Simulation summary

Within HSE06+D3, PSF₃ (Pmn2₁, No. 31) (pressure: 1 GPa) is found to have a min. optical phonon freq. at Γ (imag. as negative) of 43.78 cm⁻¹.
Within HISS+SOC, Fr₄ZnAs₂ (R3̄m, No. 166) is found to have a min. optical phonon freq. at Γ (imag. as negative) of 23.39 cm⁻¹.
Within r²SCAN, gamma-Ge3N4 (Fd-3m) is found to have a min. optical phonon freq. at Γ (imag. as negative) of 155.2 cm⁻¹.
Within r²SCAN, Al₅N₄As (I4̄m2, No. 119) is found to have a min. optical phonon freq. at Γ (imag. as negative) of 109.6 cm⁻¹.
As measured, LiTaO3 (R3c) has an electronic permittivity of 4.75 (single crystal, at 500 nm, along c, square of index near 500 nm, not long-wavelength limit). As measured, LiTaO3 (trigonal, R3c) has a refractive index of 2.176 (at 633 nm). Within r²SCAN, LiTaO₃ (C2/m, No. 12) is found to have a min. optical phonon freq. at Γ (imag. as negative) of -33.39 cm⁻¹, a relative permittivity εr (electronic contribution, averaged over directions) of 3.840 and a zero-frequency electronic refractive index (directional average) of 1.960.
Within HISS, MnP-type WP is found to have a min. optical phonon freq. at Γ (imag. as negative) of 132.7 cm⁻¹.
Zr₃CoZn₂ (P4/mmm, No. 123) was studied in PET-OMat-S (machine-learned potential) (remark: not the ground state), where its min. optical phonon freq. at Γ (imag. as negative) equals 57.76 cm⁻¹.
1T-VTe₂ (shear strain of +6.75% between the [11̄00] and [112̄0] directions) was studied in r2SCAN+D3(BJ) (remark: doubtful), where its min. optical phonon freq. at Γ (imag. as negative) equals 101.5 cm⁻¹.
RbAlPH (P6₃mc, No. 186) was studied in optPBE-vdW, where its min. optical phonon freq. at Γ (imag. as negative) equals 62.09 cm⁻¹.
Within PBEsol, SiC2As4 (Pn-3m) is found to have a min. optical phonon freq. at Γ (imag. as negative) of -222.2 cm⁻¹.
Within PBEsol, HfZr₄Cu (P4/mmm, No. 123) is found to have a min. optical phonon freq. at Γ (imag. as negative) of 59.65 cm⁻¹, a phonon-limited basal-plane resistivity at 300 K of 63.78 micro-ohm cm, a c-axis electron-phonon resistivity at 300 K of 106.7 micro-ohm cm, a dimensionless electron–phonon coupling λel-ph of 1.118 and an average distance an electron travels between collisions at 300 K of 1.867 nm.
ordered In₀.₂₅Ga₀.₂₅Al₀.₅N (I4̄, No. 82) ((001)-plane biaxial strain: +3%) was studied in r²SCAN, where its min. optical phonon freq. at Γ (imag. as negative) equals 187.0 cm⁻¹.
Cd₅OSe₄ (I4̄m2, No. 119) (using the Cd₅OS₄ cell parameters) was studied in HSE06, where its min. optical phonon freq. at Γ (imag. as negative) equals 14.24 cm⁻¹.
Within HSE12, La₃AuGa₂ (P4/mmm, No. 123) is found to have a min. optical phonon freq. at Γ (imag. as negative) of 44.36 cm⁻¹.
K2CdSiS3Te (Cm) was studied in PET-MAD-S 1.6 (machine-learned potential), where its min. optical phonon freq. at Γ (imag. as negative) equals 41.29 cm⁻¹.
Within r²SCAN, Ba₄OSe₃ (R3̄m, No. 166) is found to have a min. optical phonon freq. at Γ (imag. as negative) of -28.28 cm⁻¹, a relative permittivity εr (electronic contribution, averaged over directions) of 4.757, a zero-frequency electronic refractive index (directional average) of 2.181 and a birefringence (ne − no) of 0.018.
V₂Ir (I4/mmm, No. 139) was studied in LDA, where its min. optical phonon freq. at Γ (imag. as negative) equals 187.6 cm⁻¹.
Within PBEsol, K₂Tl₃InBr₆ (C2, No. 5) ((001)-plane biaxial strain: +1.5%) is found to have a min. optical phonon freq. at Γ (imag. as negative) of 24.77 cm⁻¹, a relative permittivity εr (electronic contribution, averaged over directions) of 4.398 and a zero-frequency electronic refractive index (directional average) of 2.097.
Within PBEsol, Al₆PAs₅ (P4̄m2, No. 115) (pressure: 4 GPa) is found to have a min. optical phonon freq. at Γ (imag. as negative) of 62.62 cm⁻¹, an orientation-averaged phonon thermal conductivity at 300 K of 40.58 W m-1 K-1, a lattice contribution to the thermal conductivity normal to the c axis at 300 K of 44.09 W m-1 K-1, a c-axis component of the lattice thermal conductivity tensor at 300 K of 33.56 W m-1 K-1 and a directionally averaged lattice thermal conductivity at 300 K without isotope scattering of 40.58 W m-1 K-1.
Within BEEF-vdW, Al₂Ge (P3̄m1, No. 164) is found to have a min. optical phonon freq. at Γ (imag. as negative) of 184.2 cm⁻¹.
Si₂Ge₃C (Imm2, No. 44) (pressure: 10 GPa) was studied in SevenNet-0 (machine-learned potential) (remark: doubtful: it relaxed to a cell whose proportions differ from the given one's by over 8%), where its min. optical phonon freq. at Γ (imag. as negative) equals 89.49 cm⁻¹.
Within MEAM (force field), Fe2Al3 (I4/mmm) is found to have a min. optical phonon freq. at Γ (imag. as negative) of 106.8 cm⁻¹.
TiTaNiGe5 (P4/mmm) was studied in HSE12, where its min. optical phonon freq. at Γ (imag. as negative) equals -117.4 cm⁻¹.
Pt₂Cu₃ (R3̄m, No. 166) (+2.4% (0001) biaxial strain, out-of-plane dimension fixed) was studied in SevenNet-l3i5 (machine-learned potential), where its min. optical phonon freq. at Γ (imag. as negative) equals 47.03 cm⁻¹.
Nb₄CuGaC₂ (P6̄m2, No. 187) was studied in SevenNet-0 (machine-learned potential), where its min. optical phonon freq. at Γ (imag. as negative) equals 56.90 cm⁻¹.
CoBiS (Pmn2₁, No. 31) ((010)-plane biaxial strain: +1.5%) was studied in PBEsol, where its min. optical phonon freq. at Γ (imag. as negative) equals 82.32 cm⁻¹.
Within LDA, Na₂AsF₅ (I4mm, No. 107) is found to have a min. optical phonon freq. at Γ (imag. as negative) of -113.3 cm⁻¹, a relative permittivity εr (electronic contribution, averaged over directions) of 2.388, a zero-frequency electronic refractive index (directional average) of 1.545 and a birefringence (ne − no) of -0.081.
Within r2SCAN+D3(BJ), K3Ag3Bi2 (R-3m) is found to have a min. optical phonon freq. at Γ (imag. as negative) of 48.96 cm⁻¹.
MgHfCu4 (F-43m) was studied in PET-OMAD-S (machine-learned potential), where its min. optical phonon freq. at Γ (imag. as negative) equals 105.5 cm⁻¹.
Sc3GaAlN5 (R3m) (-1.5% uniaxial strain along [0001]) was studied in r²SCAN, where its min. optical phonon freq. at Γ (imag. as negative) equals 66.53 cm⁻¹, its relative permittivity εr (electronic contribution, averaged over directions) equals 5.832, its zero-frequency electronic refractive index (directional average) equals 2.415 and its birefringence (ne − no) equals -0.057.
Within PBEsol, chalcopyrite MgGeP₂ ((100)-plane biaxial strain: -1%) is found to have a min. optical phonon freq. at Γ (imag. as negative) of 96.49 cm⁻¹.
Within PET-OMat-S (machine-learned potential), LaAu2CuGa2 (P-3m1) is found to have a min. optical phonon freq. at Γ (imag. as negative) of 27.31 cm⁻¹.